Simulation summary

BaPdZn₂ (space group R3̄m) by r2SCAN -> energy above hull 10 meV/atom, cohesive energy 2.73 eV/atom, states at Fermi level 0.53 per eV per atom, unenhanced Sommerfeld coefficient 5.04 mJ/(mol K²), density 6.44 g/cm³